| formula | symmetry | system | method | result |
|---|---|---|---|---|
| CaScFeH6 | F-43m | - | r2SCAN | ρ 3.22 g/cm³; E_compound − E_competing phases 75 meV/atom; cohesion energy 3.25 eV per atom; DOS(EF) 0.33 per eV per atom |
| Sillén-type BaBiO2Br | - | - | HSEsol | formation energy per atom -2.05 eV per atom |
| cadmium metagermanate ilmenite | - | - | r2SCAN | computed Kane energy EP of the lowest direct interband transition 1.38 eV |
| NiCuAl | P3m1 | - | PBEsol | formation energy per atom -0.14 eV per atom |
| scheelite-type sodium technetate(VII) | - | element: Na | PBEsol, harmonic | softest optical mode frequency at q = 0 in GGA-PBEsol (negative if unstable) 91 cm⁻¹; ω_max(Γ) (PBEsol, no NAC) 927 cm⁻¹; lowest cell-doubling zone-boundary phonon frequency from PBEsol (imaginary frequencies given as negative) 39 cm⁻¹; most negative phonon frequency (PBEsol, 0 if no imaginary modes) 0 cm⁻¹; PBEsol highest phonon frequency ω_max 951 cm⁻¹; PBEsol mean phonon frequency ⟨ω⟩ 355 cm⁻¹ |
| LaNiZnSi2 | I-4m2 | - | r2SCAN | ρ 6.20 g/cm³; E_compound − E_competing phases 19 meV/atom; cohesion energy 4.54 eV per atom; DOS(EF) 0.29 per eV per atom |
| RuCu | P-6m2 | - | r2SCAN | resistivity ρ at 300 K 16.0 μΩ cm |
| strontium dihydroxide | Pnma | - | r²SCAN+rVV10 | ρ 3.55 g/cm³; E_compound − E_competing phases -55 meV/atom; cohesion energy 4.48 eV per atom |
| AgIn3 | P-6m2 | - | PBE | D(E) averaged from about 0.2 eV below to about 0.2 eV above EF 0.388 states/eV per atom |
| NaGaGe2O6 | C2/c | - | r²SCAN+rVV10 | net spin moment 0.00 Bohr magnetons per atom |
| sodium hexachloroniobate(V) | R3 | - | r²SCAN+rVV10 | net spin moment 0.00 Bohr magnetons per atom |
| cubic strontium titanium oxide | Pm-3m | uniaxial strain ε = +0.75% along [111] | rigid-ion Morse (force field) | E_strained − E_unstrained 0.635 meV/atom; σ (uniaxial, tension positive) 2.244 GPa |